DFT results

r2SCAN+SOC run on Sr2Cu3O5 in Cmmm finished: volume = 13.1 Å^3/atom